Q: What does r2SCAN+rVV10 give for Pa2SrCl11 in I4/mcm?
A: The mean Sr Bader volume is 19.6 Å3, the mean Pa Bader volume is 18.8 Å3 and the mean Cl Bader volume is 32.2 Å3.